First-principles data

Calculations on Li$_{4}$Be$_{3}$(PO$_{4}$)$_{3}$Cl in No. 218 with r²SCAN yield an energy above the convex hull of 0.0 meV per atom, a cohesion energy of 5.43 eV/atom and a D$_{calc}$ of 2.42 g/cm³.

With r²SCAN, we obtain for La$_{3}$WO$_{6}$(BO$_{3}$) in No. 173 an energy above the convex hull of 0.0 meV per atom, a cohesion energy of 7.00 eV/atom, a D$_{calc}$ of 6.60 g/cm³ and a SOC-corrected formation energy of -3.312 eV/atom.

With r²SCAN+rVV10, we obtain for LiScIn$_{2}$Cl$_{6}$ in No. 225 an energy above the convex hull of 5 meV per atom, a cohesion energy of 3.74 eV/atom and a D$_{calc}$ of 3.36 g/cm³.

Calculations on Ba$_{2}$MnNbO$_{6}$ in No. 15 with r²SCAN+U yield an energy above the convex hull of 2 meV per atom and a D$_{calc}$ of 6.40 g/cm³.

With r²SCAN+rVV10, we obtain for LiCdI$_{3}$ in No. 12 an energy above the convex hull of 42 meV per atom, a cohesion energy of 2.39 eV/atom, a D$_{calc}$ of 4.54 g/cm³ and a SOC-corrected formation energy of -0.916 eV/atom.

Calculations on Rb$_{5}$Cr$_{2}$S$_{6}$ in No. 15 with r²SCAN+rVV10 yield an energy above the convex hull of 68 meV per atom, a cohesion energy of 3.50 eV/atom and a D$_{calc}$ of 2.87 g/cm³.

Calculations on YMoN$_{3}$ in No. 15 with r²SCAN yield an energy above the convex hull of 0.0 meV per atom, a cohesion energy of 5.94 eV/atom and a D$_{calc}$ of 5.06 g/cm³.

With r²SCAN+rVV10, we obtain for CsNpGe$_{2}$Br$_{8}$ in No. 148 an energy above the convex hull of 75 meV per atom, a cohesion energy of 3.37 eV/atom, a D$_{calc}$ of 4.53 g/cm³ and a SOC-corrected formation energy of -1.211 eV/atom.